First-principles data

## InN(101̄0) on a NbO₂(100) substrate
r2SCAN+rVV10 with HSE06 band edges results
valence band offset of InN with respect to NbO₂: -0.46 eV
conduction band offset of InN with respect to NbO₂: -1.30 eV

## V₄GaAlN₂ [P6̄m2], (0001) surface, Ga termination above V and, on the other side, V termination above N, V and Al
r2SCAN meta-GGA results
mean surface excess energy per unit area: 2.44 J/m2
mean tensile surface stress τ (in-plane average): 1.5 N/m

## LaPtZn₂Ga [Imm2]
r2SCAN meta-GGA results
G-modulus: 22.4 GPa
elastic modulus (E): 62.4 GPa
Poisson's ratio: 0.39
density: 9.07 g/cm3
bulk modulus: 93.6 GPa
universal anisotropy index A^U: 2.1

## YAuTe2 [R-3m]
PET-OMAD-S (machine-learned potential) results
minimum optical phonon frequency ω_min at the Γ point (imaginary modes negative): 42.96 cm-1